DFT results

Rb2KZn2F7 [I4/mmm] by hybrid DFT (HSE06) → K_HSE06 50.2 GPa, shear modulus (HSE06) 24 GPa, Young's modulus calculated with HSE06 62 GPa